Computed values

crystal	space group	system	method	remark	result
HfFeIrAl	F-43m	-	DFT-r2SCAN	signs depend on the cell's orientation	piezoelectric matrix element e14 (stress-charge form) -0.38 C/m2
AgScSe2	P-3m1	-	DFT-r2SCAN	-	calculated band gap E_g 0.98 eV
Zr₆CrBi₂	P6̄2m	-	DFT-r2SCAN	-	shortest Zr–Cr distance 2.69 Å; shortest Zr–Bi distance 3.06 Å
MgMnCu4Zn2	P4/mmm	-	optPBE-vdW	-	net magnetic moment μ 0.00 μB/atom
Ca₄HfN₄ (22̄1) surface	P1̄	Ca₄HfN₄ termination above Ca₄HfN₄, from the bulk band edges	DFT-HSE06	-	CBM depth below vacuum 0.94 eV
Ba₆Sc₂W₃O₁₈	R3̄m	-	DFT-r2SCAN	-	energy above the hull (EAH) 0.0 meV per atom; crystal binding energy relative to isolated atoms 6.43 eV/atom; ρ 7.14 g/cm³; SOC-corrected formation energy -3.140 eV/atom
LaNiPdAs₂	P4/nmm	-	DFT-r2SCAN	-	number of electrons in occupied 5d states per La atom 2.2; number of electrons in occupied 4f states per La atom 0.2; occupied La 4f band center relative to the Fermi level -2.10 eV; number of electrons in occupied 3d states per Ni atom 8.8; occupied Ni 3d band center relative to the Fermi level -2.37 eV; number of electrons in occupied 4d states per Pd atom 9.3
Zr₅FeAu₂	I4/mcm	-	DFT-r2SCAN	-	largest site-resolved magnetic moment 1.88 μ_B; magnetisation μ_0M 0.00 T; absolute spin polarisation at the Fermi level 0.00 %; energy gain of the FM state over the most stable alternative spin configuration -22 meV per magnetic atom